{"compound": "MgCdPtO4", "space_group": "Imma", "method": "DFT-r2SCAN", "cell volume (Z = 4) [Å³]": 339.6}
{"compound": "InTaO3 (indium tantalum oxide)", "space_group": "R-3", "method": "r²SCANh", "cell volume (hexagonal axes, Z = 6) [Å³]": 530.4}
{"compound": "Br4 O3 W2", "space_group": "C2/m", "method": "rev-vdW-DF2", "cell volume [Å³]": 826.7, "number of formula units Z": 4}
{"compound": "GeSiCSn", "space_group": "P3m1", "method": "DFT-PBE", "cell volume [Å³]": 76.03, "number of formula units Z": 1, "volume per atom [Å³]": 19.01}
{"compound": "Hf1 Mg4 O8 Si1", "space_group": "P3m1", "method": "DFT-r2SCAN", "cell volume (Z = 1) [Å³]": 157.5}
{"compound": "AgAl3 intermetallic", "space_group": "Cmmm", "method": "DFT-r2SCAN", "cell volume [Å³]": 130.7, "number of atoms in the cell": 8, "volume per atom [Å³]": 16.34}
{"compound": "ordered GeSe0.25Te0.75", "space_group": "Cm", "method": "DFT-HSE06", "cell volume [Å³]": 422.1, "number of atoms in the cell": 16}
{"compound": "As1 Br2 Hg2 Tl1", "space_group": "I-42d", "method": "r²SCAN+rVV10", "cell volume [Å³]": 742.3, "number of formula units Z": 4}
{"compound": "C2 Ge2 La5", "space_group": "Pbam", "method": "DFT-r2SCAN", "cell volume [Å³]": 462.8, "number of atoms in the cell": 18}
{"compound": "Pt3Bi4 intermetallic", "space_group": "P-3m1", "method": "r²SCAN+D4", "cell volume (Z = 1) [Å³]": 171.4}
{"compound": "RaAg2SnS4 (radium silver tin sulfide)", "space_group": "I222", "method": "PET-MAD-S 1.6 (machine-learned potential)", "cell volume (Z = 2) [Å³]": 427.7}
{"compound": "Rb3 Sb1 Te3", "space_group": "R3m", "method": "DFT-HSE06", "cell volume (hexagonal axes) [Å³]": 934.2, "number of formula units Z": 3}
{"compound": "ErPdAs (erbium palladium arsenide)", "space_group": "F-43m", "method": "PET-OMat-S (machine-learned potential)", "cell volume [Å³]": 254.5, "number of atoms in the cell": 12}
{"compound": "W3Te4 (tungsten telluride)", "space_group": "P63/m", "method": "DFT-HSE06", "cell volume (14 atoms) [Å³]": 332.9}
{"compound": "Ba3La6Co2Cu intermetallic", "space_group": "P-31m", "method": "HISS", "cell volume (12 atoms) [Å³]": 475.6}
{"compound": "Rb2 S3 Sc1 Se1 Y1", "space_group": "Pm", "method": "DFT-PBEsol", "cell volume [Å³]": 206.0, "number of atoms in the cell": 8, "volume per atom [Å³]": 25.75}